| Formula | Space group | Theory | Result |
|---|---|---|---|
| Pb2AgHCl6 | P21/c | r2SCAN+rVV10 | per-atom electron population of the occupied Ag(4d) states 9.9; band center ε_4d − E_VBM of occupied Ag states -1.67 eV; per-atom electron population of the occupied Pb(6s) states 2.0; band center ε_6s − E_VBM of occupied Pb states -6.42 eV; per-atom electron population of the occupied Pb(6p) states 1.2; per-atom electron population of the occupied H(1s) states 0.5 |
| Pd3SbAs | C2/m | r²SCAN | per-atom electron population of the occupied Pd(4d) states 9.2; occupied Pd 4d band center relative to the Fermi level -3.37 eV; per-atom electron population of the occupied Sb(5s) states 1.7; occupied Sb 5s band center relative to the Fermi level -9.58 eV; per-atom electron population of the occupied Sb(5p) states 3.1; occupied Sb 5p band center relative to the Fermi level -4.03 eV |
| TiFe6Ge6 | P6/mmm | r²SCAN | per-atom electron population of the occupied Ge(4p) states 3.0; occupied Ge 4p band center relative to the Fermi level -4.08 eV |
| Co6Fe | R-3m | r²SCAN | per-atom electron population of the occupied Fe(3d) states 6.7; occupied Fe 3d band center relative to the Fermi level -3.27 eV; per-atom electron population of the occupied Co(3d) states 7.7; occupied Co 3d band center relative to the Fermi level -3.23 eV |
| Zn2AuLa | Cmcm | r²SCAN | per-atom electron population of the occupied La(5d) states 2.8; occupied La 5d band center relative to the Fermi level -2.38 eV; per-atom electron population of the occupied La(4f) states 0.2; occupied La 4f band center relative to the Fermi level -1.78 eV; per-atom electron population of the occupied Au(5d) states 9.6; occupied Au 5d band center relative to the Fermi level -4.96 eV |
| Sn5Mg9 | R-3 | r²SCAN | per-atom electron population of the occupied Sn(5s) states 1.7; occupied Sn 5s band center relative to the Fermi level -7.64 eV; per-atom electron population of the occupied Sn(5p) states 4.3; occupied Sn 5p band center relative to the Fermi level -2.51 eV |
| AgScPaS4 | Imma | r²SCAN | per-atom electron population of the occupied S(3p) states 4.7; band center ε_3p − E_VBM of occupied S states -3.81 eV |
| In2Ag2MgBa | P-3m1 | r²SCAN | per-atom electron population of the occupied In(5p) states 2.9; occupied In 5p band center relative to the Fermi level -2.04 eV |
| Ga4Zn3IrCa2 | P-4m2 | r²SCAN | per-atom electron population of the occupied Ir(5d) states 8.2; occupied Ir 5d band center relative to the Fermi level -2.63 eV; per-atom electron population of the occupied Zn(3d) states 9.9; occupied Zn 3d band center relative to the Fermi level -7.73 eV; per-atom electron population of the occupied Ga(4s) states 1.4; occupied Ga 4s band center relative to the Fermi level -6.66 eV |
| K4EuSi3O9 | Ama2 | r²SCAN | per-atom electron population of the occupied K(3p) states 5.9; band center ε_3p − E_VBM of occupied K states -16.52 eV; per-atom electron population of the occupied Eu(5d) states 0.8; band center ε_5d − E_VBM of occupied Eu states -6.80 eV; per-atom electron population of the occupied Eu(4f) states 7.0; band center ε_4f − E_VBM of occupied Eu states -0.07 eV |
| Bi2Ge3Te6 | R3m | r2SCAN+rVV10 | per-atom electron population of the occupied Te(5s) states 1.8; occupied Te 5s band center relative to the Fermi level -11.79 eV; per-atom electron population of the occupied Te(5p) states 4.2; occupied Te 5p band center relative to the Fermi level -3.37 eV |
| RbMnScF6 | P312 | r2SCAN+U | per-atom electron population of the occupied F(2p) states 5.7; band center ε_2p − E_VBM of occupied F states -3.95 eV |
| PbGaBrCl2 | P21/m | r2SCAN+rVV10 | per-atom electron population of the occupied Br(4p) states 5.4; band center ε_4p − E_VBM of occupied Br states -1.73 eV; per-atom electron population of the occupied Cl(3p) states 5.4; band center ε_3p − E_VBM of occupied Cl states -2.44 eV |
| Fe8La21C12Sb7 | Fm-3m | r²SCAN | per-atom electron population of the occupied C(2p) states 3.2; occupied C 2p band center relative to the Fermi level -3.03 eV; per-atom electron population of the occupied Sb(5s) states 1.5; occupied Sb 5s band center relative to the Fermi level -9.05 eV; per-atom electron population of the occupied Sb(5p) states 3.7; occupied Sb 5p band center relative to the Fermi level -2.30 eV |
| ZnRbIBr2 | P21/m | r2SCAN+rVV10 | per-atom electron population of the occupied Rb(4p) states 6.0; band center ε_4p − E_VBM of occupied Rb states -9.34 eV; per-atom electron population of the occupied Zn(3d) states 10; band center ε_3d − E_VBM of occupied Zn states -5.54 eV; per-atom electron population of the occupied I(5p) states 5.6; band center ε_5p − E_VBM of occupied I states -0.77 eV |
| Zn11IrLa | C2/m | r²SCAN | per-atom electron population of the occupied Zn(3d) states 10; occupied Zn 3d band center relative to the Fermi level -7.65 eV |
| Tl2Cs3Br9 | P-3m1 | r2SCAN+rVV10 | per-atom electron population of the occupied Cs(5p) states 6.0; band center ε_5p − E_VBM of occupied Cs states -6.44 eV; per-atom electron population of the occupied Tl(6s) states 1.2; band center ε_6s − E_VBM of occupied Tl states -5.62 eV; per-atom electron population of the occupied Tl(6p) states 1.4; per-atom electron population of the occupied Br(4p) states 5.4 |
| CsLaCuCl5 | C2/c | r2SCAN+rVV10 | per-atom electron population of the occupied Cs(5p) states 6.0; band center ε_5p − E_VBM of occupied Cs states -8.12 eV; per-atom electron population of the occupied La(5d) states 1.5; per-atom electron population of the occupied La(4f) states 0.2; band center ε_4f − E_VBM of occupied La states -3.15 eV; per-atom electron population of the occupied Cu(3d) states 9.8 |
| U2NiO6 | P321 | r2SCAN+U | per-atom electron population of the occupied O(2p) states 4.7; band center ε_2p − E_VBM of occupied O states -3.06 eV |
| V3Al | Fm-3m | r²SCAN | per-atom electron population of the occupied V(3d) states 3.9; band center ε_3d − E_VBM of occupied V states -1.37 eV; per-atom electron population of the occupied Al(3p) states 2.7; band center ε_3p − E_VBM of occupied Al states -2.44 eV |
| Zn4RhNi15 | P4/mmm | r²SCAN | per-atom electron population of the occupied Ni(3d) states 8.9; occupied Ni 3d band center relative to the Fermi level -1.98 eV; per-atom electron population of the occupied Rh(4d) states 8.4; occupied Rh 4d band center relative to the Fermi level -3.32 eV; per-atom electron population of the occupied Zn(3d) states 10; occupied Zn 3d band center relative to the Fermi level -7.31 eV |
| AcCeRb2S4 | P2/m | r2SCAN+rVV10 | per-atom electron population of the occupied Ac(5f) states 0.4; band center ε_5f − E_VBM of occupied Ac states -2.69 eV; per-atom electron population of the occupied S(3p) states 4.9; band center ε_3p − E_VBM of occupied S states -2.83 eV |
| B17H17S2 | P-1 | r2SCAN+rVV10 | per-atom electron population of the occupied B(2p) states 2.4; band center ε_2p − E_VBM of occupied B states -3.88 eV; per-atom electron population of the occupied H(1s) states 0.9; band center ε_1s − E_VBM of occupied H states -3.41 eV; per-atom electron population of the occupied S(3p) states 4.0; band center ε_3p − E_VBM of occupied S states -3.35 eV |
| ZrHf3C2Sb2 | P3m1 | r²SCAN | per-atom electron population of the occupied Hf(5d) states 3.0; per-atom electron population of the occupied Zr(4d) states 3.0; occupied Zr 4d band center relative to the Fermi level -2.88 eV; per-atom electron population of the occupied C(2p) states 3.3; occupied C 2p band center relative to the Fermi level -3.66 eV; per-atom electron population of the occupied Sb(5s) states 1.5 |
| ganomalite (MnPb9Ca5Si9O33) | - | r2SCAN+U | per-atom electron population of the occupied Si(3p) states 0.9; band center ε_3p − E_VBM of occupied Si states -4.81 eV; per-atom electron population of the occupied O(2p) states 5.1; band center ε_2p − E_VBM of occupied O states -3.29 eV |
| Au2K2Rb2O | Immm | r²SCAN | per-atom electron population of the occupied O(2p) states 5.4; band center ε_2p − E_VBM of occupied O states -0.24 eV |
| BiAgO2 | C2/m | r²SCAN | per-atom electron population of the occupied Ag(4d) states 9.7; band center ε_4d − E_VBM of occupied Ag states -2.64 eV; per-atom electron population of the occupied Bi(6s) states 1.7; band center ε_6s − E_VBM of occupied Bi states -8.45 eV; per-atom electron population of the occupied Bi(6p) states 1.4; band center ε_6p − E_VBM of occupied Bi states -3.70 eV |
| Cs2Al2O(PO4)2 | P-1 | r²SCAN | per-atom electron population of the occupied O(2p) states 5.1; band center ε_2p − E_VBM of occupied O states -2.49 eV |
| La2CoNi3Si4 | P-4m2 | r²SCAN | per-atom electron population of the occupied La(5d) states 2.4; occupied La 5d band center relative to the Fermi level -2.81 eV; per-atom electron population of the occupied La(4f) states 0.2; occupied La 4f band center relative to the Fermi level -2.12 eV; per-atom electron population of the occupied Co(3d) states 7.9; occupied Co 3d band center relative to the Fermi level -2.15 eV |
| YbSeO4 | Cmcm | r²SCAN | per-atom electron population of the occupied Yb(5d) states 0.8; occupied Yb 5d band center relative to the Fermi level -7.05 eV; occupied Yb 4f band center relative to the Fermi level -0.07 eV; per-atom electron population of the occupied Se(4p) states 1.5; occupied Se 4p band center relative to the Fermi level -9.66 eV |
| Ga16Fe3Y4 | P4/mmm | r²SCAN | per-atom electron population of the occupied Ga(4p) states 2.1; occupied Ga 4p band center relative to the Fermi level -3.49 eV |
| Bi8Ag3Ca4 | P-4m2 | r2SCAN+rVV10 | per-atom electron population of the occupied Ag(4d) states 9.8; occupied Ag 4d band center relative to the Fermi level -5.00 eV; per-atom electron population of the occupied Bi(6s) states 1.9; occupied Bi 6s band center relative to the Fermi level -10.81 eV; per-atom electron population of the occupied Bi(6p) states 3.8; occupied Bi 6p band center relative to the Fermi level -2.29 eV |